GFN1-xTB (tight binding) run on ordered PbS0.25Se0.25Te0.5 in No. 139 finished: energy relative to the ordered P4/mmm structure = -26.04 meV/atom